Computed values

r2SCAN+rVV10 gives Bi1 F3 in Cmcm a nearest neighbours (Bi–F) of 2.27 Å.
r2SCAN+SOC predicts that neutral Cu in an interstitial position (Cu$_{\mathrm{i}}$) in As1 Ga7 P6 in R3m (relative to the pure elements, supercell of 42 atoms) (remark: doubtful: it includes the strain energy of another functional's geometry) has a defect formation energy of 2.39 eV.
DFT (PBE) gives C1 Cs1 N1 S1 in Pnma a calculated least direct gap of 4.31 eV.
r2SCAN meta-GGA predicts that Ga1 V8 in I4/mmm has a net moment of 0.00 μB/atom.
r2SCAN+rVV10 with HSE06 band edges predicts that AlAs (110)/Si (110), coincidence cell 3 has a valence offset (film less substrate) of -0.492 eV and a conduction offset (film less substrate) of 0.372 eV.
r2SCAN meta-GGA predicts that Y3ZrIr8 in R3m has a field gradient Vzz (Zr) of -0.30 ×10²¹ V/m², a field gradient's asymmetry (Zr) of 0.00, a quadrupole coupling size (Zr) of 1.28 MHz and a highest NQR line (Zr) of 0.383 MHz.
HSE06 hybrid DFT gives Mg on Ga's site next to Se on As's site in zinc-blende GaAs in F-43m a binding energy (positive if they attract) (Mg_Ga(-1) + Se_As(+1) → Mg_Ga–Se_As(0)) of 0.68 eV.
r2SCAN meta-GGA gives RuRhAu2 in I-4m2 a lattice constant a of 3.951 Å, a lattice constant c of 7.907 Å, a density of 16.09 g/cm³ and a mean distance to the nearest neighbour of 2.794 Å.
DD-RSH-CAM predicts that Mg4 S7 Se1 Zn4 in P3m1 (+3% (10$\bar{1}$0) biaxial strain) has a calculated smallest direct gap of 3.340 eV.
r2SCAN meta-GGA gives Cs3 K1 S2 in P$\bar{4}$m2 a lowest optical phonon at the zone centre (negative if imaginary) of 37.92 cm⁻¹, a mean lattice thermal conductivity at 300 K of 0.610 W/(m K), a lattice thermal conductivity across the c axis at 300 K of 0.631 W/(m K), a lattice thermal conductivity along the c axis at 300 K of 0.567 W/(m K) and a mean lattice thermal conductivity at 300 K with a single isotope of each element of 0.610 W/(m K).
r2SCAN meta-GGA gives Lu2Fe3Al in R-3m a shear modulus of 65 GPa and a Young's modulus of 158 GPa.
r2SCAN meta-GGA gives In1 Rh5 Sc2 Si2 in P4/mbm a permittivity at 633 nm (ε1) of 2.7 and a permittivity at 633 nm (ε2) of 18.
r2SCAN meta-GGA gives Ga3 In1 Mg1 in P2$_1$/c a quadrupole coupling size (In) of 99.9 MHz and a highest NQR line (In) of 15.6 MHz.
r2SCAN meta-GGA predicts that Ru7 Sb6 Yb4 in Im$\bar{3}$m has a shear modulus of 82.2 GPa, a Young's modulus of 205 GPa, a Poisson ratio of 0.25, a density of 10.9 g/cm³, a hydrostatic bulk modulus of 136 GPa and a universal anisotropy index of 0.01.
r2SCAN with spin–orbit coupling predicts that Fe1 Ge2 Ni9 in P4/mmm has a spin magnetisation of 0.56 T.
MACE-MPA-0 (machine-learned potential) gives Hf1 Pd4 Zr1 in F$\bar{4}$3m a lowest optical phonon at the zone centre (negative if imaginary) of -67.84 cm⁻¹.